Computed values

a NiGaV3Se8(0001) slab [R3m] (Ni-terminated, with 3 Se beneath) was studied in r2SCAN, where its WF equals 5.21 eV.